DFT results

compound & case & theory & remark & result \\
\hline
cuprite cuprous oxide & Mg on the Cu site paired with Mg on the Cu site (MgCu–MgCu) & HSE06 & shallow levels aren't counted & most positive stable charge state 2 e \\
cubic cadmium telluride & Ag on the Cd site (AgCd) & HSE06 & shallow levels aren't counted & most positive stable charge state 0 e; minimum stable charge -1 e \\